Simulation summary

Crystal, Space group, Theory, Remark, Result
BaCu2SnTe2Se2, P3121, r2SCAN+rVV10, -, total magnetic moment 0.00 μB/formula unit
Co4CuNiAl2, Cmmm, PBEsol, another spin order may be lower, total spin moment 4.71 μB/formula unit